With r2SCAN+SOC, we obtain for a neutral Sn vacancy in Sc2Zn2Sn (space group P4/mbm) (30-atom cell, from the pure elements) (remark: doubtful: it includes the strain energy of another functional's geometry) a defect formation energy of 2.57 eV.